1. GeSbAsTe [R3m]: vdW-DF3-opt2 formation energy -0.04 eV per atom